DFT results

HSE06 + SOC gives α-molybdenum ditelluride an undoped conductivity σ divided by scattering time τ at 600 K of 0.00022 ×10¹⁸ per Ω m s and an undoped conductivity σ divided by scattering time τ at 900 K of 0.016 ×10¹⁸ per Ω m s.
HSE06 + SOC gives ordered ZnSnSb1.5P0.5 in C2 a relaxation-time-normalized electrical conductivity of the undoped crystal along its most conductive axis at 300 K of 3.5e-05 ×10¹⁸ per Ω m s, a relaxation-time-normalized electrical conductivity of the undoped crystal along its most conductive axis at 600 K of 0.022 ×10¹⁸ per Ω m s, a relaxation-time-normalized electrical conductivity of the undoped crystal along its most conductive axis at 900 K of 0.25 ×10¹⁸ per Ω m s, a relaxation-time-normalized conductivity at 300 K (undoped, second-highest principal value) of 2.2e-05 ×10¹⁸ per Ω m s, a relaxation-time-normalized conductivity at 600 K (undoped, second-highest principal value) of 0.015 ×10¹⁸ per Ω m s and a relaxation-time-normalized conductivity at 900 K (undoped, second-highest principal value) of 0.18 ×10¹⁸ per Ω m s.
r2SCAN + SOC predicts that SrP3 in C2/m (remark: The undoped crystal's own electrons and holes change the coefficient by 10 μV/K or more up to 10¹⁸ per cm³ at 600 K and up to 10¹⁹ at 900 K, and the second set's often at heavier doping and lower temperature too. Those values, of which some even have their sign reversed, hang on the gap, and on giving electrons and holes the same relaxation time. r2SCAN usually makes a gap too narrow. HSE06 gives these bands a gap of 0.96 eV) has an undoped conductivity σ divided by scattering time τ at 300 K of 4e-05 ×10¹⁸ per Ω m s, an undoped conductivity σ divided by scattering time τ at 600 K of 0.031 ×10¹⁸ per Ω m s and an undoped conductivity σ divided by scattering time τ at 900 K of 0.36 ×10¹⁸ per Ω m s.
HSE06 + SOC predicts that In2Te2S in C2/m has an undoped conductivity σ divided by scattering time τ at 900 K of 9.7e-05 ×10¹⁸ per Ω m s.
HSE06 + SOC gives cadmium telluride in P6422 an intrinsic electrical conductivity in the a direction divided by the relaxation time at 600 K of 0.0012 ×10¹⁸ per Ω m s, an intrinsic electrical conductivity in the a direction divided by the relaxation time at 900 K of 0.030 ×10¹⁸ per Ω m s, an undoped conductivity σ along lattice vector c divided by scattering time τ at 600 K of 0.0019 ×10¹⁸ per Ω m s and an undoped conductivity σ along lattice vector c divided by scattering time τ at 900 K of 0.044 ×10¹⁸ per Ω m s.
r2SCAN + SOC predicts that HoSe2 in P4/nmm (remark: The undoped crystal's own electrons and holes change the coefficient by 10 μV/K or more up to 10²⁰ per cm³ at 300 K, up to 10²¹ at 600 K and up to 10²¹ at 900 K, and the second set's often at heavier doping and lower temperature too. Those values hang on the overlap, and on giving electrons and holes the same relaxation time. r2SCAN can close a real gap) has an intrinsic electrical conductivity in the a direction divided by the relaxation time at 300 K of 890 ×10¹⁸ per Ω m s, an intrinsic electrical conductivity in the a direction divided by the relaxation time at 600 K of 890 ×10¹⁸ per Ω m s, an intrinsic electrical conductivity in the a direction divided by the relaxation time at 900 K of 890 ×10¹⁸ per Ω m s, an undoped conductivity σ along lattice vector c divided by scattering time τ at 300 K of 2.5 ×10¹⁸ per Ω m s, an undoped conductivity σ along lattice vector c divided by scattering time τ at 600 K of 2.6 ×10¹⁸ per Ω m s and an undoped conductivity σ along lattice vector c divided by scattering time τ at 900 K of 2.8 ×10¹⁸ per Ω m s.
HSE06 + SOC predicts that BaSe2S in P-421m has an intrinsic electrical conductivity in the a direction divided by the relaxation time at 900 K of 0.00011 ×10¹⁸ per Ω m s and an undoped conductivity σ along lattice vector c divided by scattering time τ at 900 K of 5.4e-05 ×10¹⁸ per Ω m s.
r2SCAN + SOC predicts that 4H-SnS2 in P63mc has an intrinsic electrical conductivity in the a direction divided by the relaxation time at 900 K of 0.0015 ×10¹⁸ per Ω m s and an undoped conductivity σ along lattice vector c divided by scattering time τ at 900 K of 0.0010 ×10¹⁸ per Ω m s.